Calculated properties

Q: What does GGA-PBEsol give for Rb4NCl in C2/m?
A: The unit cell volume is 547.8 Å³, the number of formula units Z is 2 and the volume per atom is 45.65 Å³.

Q: What does PET-OMAD-S (machine-learned potential) give for Hf3NbCN3 in Pmm2?
A: The volume of the conventional unit cell is 90.87 Å³ and the number of formula units Z is 1.

Task: estimate the rVV10 result for monoclinic C$_4$H$_3$Cl$_2$NS in P2$_1$/c, no. 14.
Answer: volume of the conventional unit cell (44 atoms) 618.1 Å³

Q: What does rSCAN give for zinc-blende AlP?
A: The volume of the unit cell is 163.8 Å³ and the number of atoms in the cell is 8.

Task: estimate the r2SCAN+rVV10 result for triclinic LiClO$_4$ in P$\bar{1}$, no. 2.
Answer: unit-cell volume (Z = 2) 143.8 Å³

Task: estimate the r2SCAN meta-GGA result for RbPb4Bi3 in R-3m.
Answer: volume of the conventional unit cell (hexagonal axes, Z = 6) 1735 Å³

Q: What does r2SCAN meta-GGA give for CdO in Fm-3m?
A: The volume of the unit cell (Z = 4) is 104.2 Å³.

Task: estimate the r2SCAN meta-GGA result for orthorhombic Ga$_2$MoO$_6$ in Pbcn, no. 60.
Answer: unit-cell volume (36 atoms) 366.5 Å³

Q: What does r2SCAN+SOC give for tetragonal HfTiWSn in P4mm, no. 99?
A: The cell volume V (Z = 1) is 74.05 Å³.

Task: estimate the r2SCAN meta-GGA result for trigonal Ti$_{10}$Cd$_2$PbB$_{16}$ in P3m1, no. 156.
Answer: cell volume V 303.0 Å³, number of formula units Z 1 and volume per atom 10.45 Å³

Q: What does r2SCAN meta-GGA give for trigonal Ce$_{11}$BiO$_{24}$ in P$\bar{3}$m1, no. 164?
A: The unit cell volume is 483.1 Å³ and the number of formula units Z is 1.

Q: What does r2SCAN meta-GGA give for tetragonal Cu$_{15}$Al$_4$ in P4/mmm, no. 123?
A: The cell volume V is 233.8 Å³ and the number of formula units Z is 1.

Q: What does GGA-PBEsol give for rhombohedral ordered Cd$_{0.5}$Zn$_{0.5}$Se in R3m, no. 160?
A: The conventional cell volume (hexagonal axes) is 301.2 Å³, the number of atoms in the cell is 12 and the volume per atom is 25.10 Å³.

Task: estimate the DFT-LDA result for Si5Ge3Sn2 in R3m.
Answer: cell volume (hexagonal axes) 673.8 Å³ and number of formula units Z 3

Task: estimate the BEEF-vdW result for tetragonal MgAg$_2$SiSe$_4$ in I$\bar{4}$2m, no. 121.
Answer: cell volume V (16 atoms) 423.3 Å³

Task: estimate the PET-OMAD-S (machine-learned potential) result for SrPbTi2O6 in P4/mmm.
Answer: volume of the unit cell (10 atoms) 119.1 Å³

Task: estimate the RPBE result for orthorhombic TaNbC$_2$ in Imm2, no. 44.
Answer: unit cell volume 94.40 Å³ and number of formula units Z 2

Q: What does PET-MAD-S 1.6 (machine-learned potential) give for CsClF2 in P63/mmc?
A: The unit cell volume (Z = 2) is 239.6 Å³ and the volume per atom is 29.94 Å³.

Task: estimate the MS2 result for MnGeAs2 in I-42d.
Answer: unit cell volume (Z = 4) 366.1 Å³

Q: What does MACE-MPA-0 (machine-learned potential) give for orthorhombic SiO$_2$ in Ama2, no. 40?
A: The unit cell volume (Z = 8) is 381.6 Å³.

Task: estimate the r2SCAN meta-GGA result for tetragonal Li$_4$In in I4/m, no. 87.
Answer: unit cell volume (Z = 2) 187.5 Å³

Q: What does MACE-MPA-0+D3(BJ) (machine-learned potential) give for monoclinic Mg$_2$PbSe$_3$ in C2/m, no. 12?
A: The cell volume is 274.6 Å³, the number of formula units Z is 2 and the volume per atom is 22.88 Å³.

Task: estimate the HSE06 hybrid DFT result for monoclinic In$_{12}$Sb$_3$AsO$_{28}$ in C2/m, no. 12.
Answer: unit-cell volume (Z = 2) 1046 Å³ and volume per atom 11.89 Å³

Q: What does HSE06 hybrid DFT give for AuIn in Pnma?
A: The cell volume (8 atoms) is 170.2 Å³ and the volume per atom is 21.28 Å³.